PdCo3N (Pm-3m); DFT (r2SCAN); ρ_calc 9.06 g/cm3; ΔE vs. competing phases -8 meV/atom; cohesive energy per atom 4.63 eV per atom; electronic DOS g(EF) 0.77 per eV per atom
Ba3FeN3 (P63/m); DFT (r2SCAN); ρ_calc 5.38 g/cm3; electronic DOS g(EF) 0.071 per eV per atom
C5N4Cl8 (I-4); r2SCAN+D4; ρ_calc 1.67 g/cm3; ΔE vs. competing phases 336 meV/atom
ordered Ga0.5Al0.5N (P3m1); DFT (r2SCAN); ρ_calc 4.75 g/cm3; ΔE vs. competing phases 6 meV/atom; cohesive energy per atom 5.14 eV per atom
Mn2Ba2SbPF2 (P4mm); DFT (r2SCAN); ρ_calc 5.27 g/cm3; ΔE vs. competing phases 16 meV/atom; cohesive energy per atom 4.43 eV per atom
InAl (Fd-3m); DFT (PBEsol); ρ_calc 5.457 g/cm3; mean nearest-neighbor separation 3.037 angstrom; length of lattice vector a 7.015 angstrom; ⟨dNN⟩ (In site, 8-fold coordination) 3.037 angstrom
CaAlSi (I41md); r2SCAN+rVV10; ρ_calc 2.41 g/cm3; ΔE vs. competing phases 11 meV/atom; cohesive energy per atom 4.03 eV per atom; electronic DOS g(EF) 0.34 per eV per atom
GdBrCl (P-3m1); r2SCAN+rVV10; ρ_calc 5.43 g/cm3; ΔE vs. competing phases -4 meV/atom; cohesive energy per atom 4.56 eV per atom